Simulation summary

DFT (r2SCAN) gives Y6Pd13Ga4 [Im-3m] an Y-site Vzz of 1.61 ×10²¹ V/m², an electric field gradient asymmetry η at the yttrium nucleus of 0.00, a Ga-site Vzz of 9.28 ×10²¹ V/m², an electric field gradient asymmetry η at the gallium nucleus of 0.00, an abs(CQ) for Ga of 38.4 MHz and a max. NQR freq. (Ga) of 19.2 MHz.
r2SCAN+U gives francium neptunium bromide (FrNpBr6) [R-3m] a Fr-site Vzz of -3.10 ×10²¹ V/m², an electric field gradient asymmetry η at the francium nucleus of 0.44, a Br-site Vzz of 16.3 ×10²¹ V/m², an electric field gradient asymmetry η at the bromine nucleus of 0.26, an abs(CQ) for Br of 122 MHz and a max. NQR freq. (Br) of 61.6 MHz.
r2SCAN+rVV10 gives Ba2MnPuSe5 [Cmc21] a Mn-site Vzz of 4.14 ×10²¹ V/m², an electric field gradient asymmetry η at the manganese nucleus of 0.48, an abs(CQ) for Mn of 33.0 MHz and a max. NQR freq. (Mn) of 9.51 MHz.
r2SCAN+U gives sodium nickel vanadium fluoride (Na2NiVF7) [Imma] a Ni-site Vzz of -2.81 ×10²¹ V/m², an electric field gradient asymmetry η at the nickel nucleus of 0.01, an abs(CQ) for Ni of 11.0 MHz, a max. NQR freq. (Ni) of 5.51 MHz, a V-site Vzz of 8.23 ×10²¹ V/m² and an electric field gradient asymmetry η at the vanadium nucleus of 0.71.
r2SCAN+rVV10 predicts that C14H8Cl2N2O [P-1] has an O-site Vzz of 16.8 ×10²¹ V/m², an electric field gradient asymmetry η at the oxygen nucleus of 0.20, an abs(CQ) for O of 10.4 MHz and a max. NQR freq. (O) of 3.09 MHz.
DFT (r2SCAN) predicts that B2 Ir5 Mg2 Si1 [P4/mbm] has a B-site Vzz of 0.17 ×10²¹ V/m².
r2SCAN+rVV10 predicts that ordered Rb0.5K1.5NaAs [P3m1] has a Rb-site Vzz of -2.09 ×10²¹ V/m², an electric field gradient asymmetry η at the rubidium nucleus of 0.00, an abs(CQ) for Rb of 6.76 MHz and a max. NQR freq. (Rb) of 3.38 MHz.
DFT (r2SCAN) predicts that Sc2ZnIn5 [Amm2] has a Zn-site Vzz of -1.68 ×10²¹ V/m², an electric field gradient asymmetry η at the zinc nucleus of 0.78, an abs(CQ) for Zn of 4.96 MHz and a max. NQR freq. (Zn) of 1.36 MHz.
r2SCAN+rVV10 gives Sn2TaNbTe4 [P-6m2] a Sn-site Vzz of 9.89 ×10²¹ V/m², an electric field gradient asymmetry η at the tin nucleus of 0.00, a Ta-site Vzz of -14.3 ×10²¹ V/m², an electric field gradient asymmetry η at the tantalum nucleus of 0.00, an abs(CQ) for Ta of 1093 MHz and a max. NQR freq. (Ta) of 234 MHz.
r2SCAN+rVV10 gives Bi1 Sb2 Sc6 Te3 [C2/m] a Bi-site Vzz of 1.77 ×10²¹ V/m², an electric field gradient asymmetry η at the bismuth nucleus of 0.18, an abs(CQ) for Bi of 18.1 MHz, a max. NQR freq. (Bi) of 3.01 MHz, a Sb-site Vzz of 0.50 ×10²¹ V/m² and an electric field gradient asymmetry η at the antimony nucleus of 0.44.
DFT (r2SCAN) gives Ba12Ag6Au [R-3] an Ag-site Vzz of -5.36 ×10²¹ V/m² and an electric field gradient asymmetry η at the silver nucleus of 0.25.
DFT (r2SCAN) gives Cu2 Ge1 La1 Si1 [I4mm] a La-site Vzz of 2.64 ×10²¹ V/m², an electric field gradient asymmetry η at the lanthanum nucleus of 0.00, an abs(CQ) for La of 13.1 MHz, a max. NQR freq. (La) of 2.81 MHz, a Cu-site Vzz of -1.23 ×10²¹ V/m² and an electric field gradient asymmetry η at the copper nucleus of 0.11.
DFT (r2SCAN) gives intermetallic Ag6Au2Zn [C2/m] a Zn-site Vzz of 3.82 ×10²¹ V/m², an electric field gradient asymmetry η at the zinc nucleus of 0.72, an abs(CQ) for Zn of 11.3 MHz and a max. NQR freq. (Zn) of 3.12 MHz.
DFT (r2SCAN) gives Ce1 O2 Te1 Y1 [I4mm] a Te-site Vzz of -1.83 ×10²¹ V/m² and an electric field gradient asymmetry η at the tellurium nucleus of 0.15.
DFT (r2SCAN) gives magnesium nickel arsenide (MgNi6As4) [P-6m2] a Mg-site Vzz of -0.47 ×10²¹ V/m², an electric field gradient asymmetry η at the magnesium nucleus of 0.00, an abs(CQ) for Mg of 2.26 MHz and a max. NQR freq. (Mg) of 0.679 MHz.
DFT (r2SCAN) predicts that intermetallic Sr2IrAl3 [P63/mmc] has a Sr-site Vzz of 6.29 ×10²¹ V/m², an electric field gradient asymmetry η at the strontium nucleus of 0.00, an abs(CQ) for Sr of 46.4 MHz, a max. NQR freq. (Sr) of 7.73 MHz, an Al-site Vzz of -2.76 ×10²¹ V/m² and an electric field gradient asymmetry η at the aluminum nucleus of 0.37.
r2SCAN+U gives magnesium cobalt iron oxide (MgCoFe4O8) [R3m] a Mg-site Vzz of -0.24 ×10²¹ V/m², an electric field gradient asymmetry η at the magnesium nucleus of 0.00, an abs(CQ) for Mg of 1.16 MHz, a max. NQR freq. (Mg) of 0.349 MHz, a Co-site Vzz of 0.108 ×10²¹ V/m² and an electric field gradient asymmetry η at the cobalt nucleus of 0.00.
r2SCAN+rVV10 gives francium tin bromide (Fr6SnBr8) [R-3] a Fr-site Vzz of 7.45 ×10²¹ V/m², an electric field gradient asymmetry η at the francium nucleus of 0.44, a Sn-site Vzz of 0.98 ×10²¹ V/m² and an electric field gradient asymmetry η at the tin nucleus of 0.00.
DFT (r2SCAN) predicts that ordered SrIn0.5Al3.5 [P-4m2] has a Sr-site Vzz of 1.73 ×10²¹ V/m², an electric field gradient asymmetry η at the strontium nucleus of 0.20, an abs(CQ) for Sr of 12.8 MHz, a max. NQR freq. (Sr) of 2.12 MHz, an In-site Vzz of -8.61 ×10²¹ V/m² and an electric field gradient asymmetry η at the indium nucleus of 0.00.
r2SCAN+rVV10 predicts that C10H10Cl2N2S2Zn [C2/c] has a N-site Vzz of 2.80 ×10²¹ V/m², an electric field gradient asymmetry η at the nitrogen nucleus of 0.94, an abs(CQ) for N of 1.38 MHz, a max. NQR freq. (N) of 1.36 MHz, a Zn-site Vzz of -0.58 ×10²¹ V/m² and an electric field gradient asymmetry η at the zinc nucleus of 0.06.
DFT (r2SCAN) predicts that intermetallic TiNiRhPt [Pmmm] has a Ti-site Vzz of -0.99 ×10²¹ V/m², an electric field gradient asymmetry η at the titanium nucleus of 0.25, an abs(CQ) for Ti of 5.94 MHz, a max. NQR freq. (Ti) of 1.26 MHz, a Ni-site Vzz of -1.01 ×10²¹ V/m² and an electric field gradient asymmetry η at the nickel nucleus of 0.91.
DFT (r2SCAN) predicts that Ru2SnP [Pmmn] has a Ru-site Vzz of 5.66 ×10²¹ V/m², an electric field gradient asymmetry η at the ruthenium nucleus of 0.54, an abs(CQ) for Ru of 62.9 MHz, a max. NQR freq. (Ru) of 18.0 MHz, a Sn-site Vzz of -16.7 ×10²¹ V/m² and an electric field gradient asymmetry η at the tin nucleus of 0.12.
DFT (r2SCAN) predicts that hafnium nickel boride (Hf2NiB2) [Cmmm] has a Hf-site Vzz of -6.85 ×10²¹ V/m², an electric field gradient asymmetry η at the hafnium nucleus of 0.01, an abs(CQ) for Hf of 558 MHz, a max. NQR freq. (Hf) of 120 MHz, a Ni-site Vzz of -2.68 ×10²¹ V/m² and an electric field gradient asymmetry η at the nickel nucleus of 0.20.
DFT (r2SCAN) gives MnFe5Pt6 [Cmmm] a Mn-site Vzz of -1.97 ×10²¹ V/m², an electric field gradient asymmetry η at the manganese nucleus of 0.43, an abs(CQ) for Mn of 15.7 MHz and a max. NQR freq. (Mn) of 4.56 MHz.